DFT results

| crystal | space group | system | method | peak thermoelectric power factor per relaxation time at 300 K [×10¹⁰ W/(m K² s)] | peak thermoelectric power factor per relaxation time at 600 K [×10¹⁰ W/(m K² s)] | peak thermoelectric power factor per relaxation time at 900 K [×10¹⁰ W/(m K² s)] |
|---|---|---|---|---|---|---|
| GaPO₃S | #1 | mobile electrons | r2SCAN + SOC | 2.9 | 8.0 | 14 |
| LaTiSbO₆ | #149 | mobile electrons | HSE06 + SOC | 4.6 | 11 | 16 |